Calculated properties

Calculations on In2AlGaN2As2 [Fmm2] with DFT-PBEsol yield a cell volume V of 585.8 Å³, a number of formula units Z of 4 and a volume per atom of 18.30 Å³. Calculations on tetragonal Au1 Zr3 [No. 123] with MS2 yield a unit cell volume (4 atoms) of 84.79 Å³. With DFT (r2SCAN), we obtain for triclinic Bi5 Cs6 Sb1 Sn2 [No. 1] a cell volume (Z = 1) of 670.8 Å³. With r²SCAN+rVV10, we obtain for ZnGaSnSb3 [Cm] a cell volume of 361.9 Å³ and a number of atoms in the cell of 12. With rev-vdW-DF2, we obtain for rhombohedral Ga5 Sb2 [No. 166] a unit cell volume (hexagonal axes, Z = 3) of 477.8 Å³ and a volume per atom of 22.75 Å³. With rigid-ion Morse (force field), we obtain for monoclinic Mg5 O7 Zn2 [No. 12] a cell volume of 262.9 Å³ and a number of atoms in the cell of 28. Calculations on hexagonal Ba6 Co1 O18 Sc2 Ta3 [No. 187] with r²SCAN+rVV10 yield a volume of the unit cell of 824.4 Å³, a number of formula units Z of 2 and a volume per atom of 13.74 Å³. Calculations on NaGa2 [Imma] with DFT (r2SCAN) yield a cell volume V of 243.2 Å³ and a number of formula units Z of 4. Calculations on orthorhombic As1 Nb6 P5 [No. 44] with MACE-MPA-0 (machine-learned potential) yield a volume of the conventional unit cell of 380.6 Å³, a number of formula units Z of 2 and a volume per atom of 15.86 Å³. Calculations on BiPd2Te3 [P-3m1] with r²SCAN+rVV10 yield a cell volume V (Z = 2) of 301.3 Å³. Calculations on triclinic Cl8 Rb1 Ti2 [No. 2] with r²SCAN+U+rVV10 yield a volume of the conventional unit cell (Z = 1) of 316.0 Å³ and a volume per atom of 28.73 Å³. Calculations on cubic V1 Zn4 Zr1 [No. 216] with DFT (r2SCAN) yield a conventional cell volume (Z = 4) of 367.2 Å³.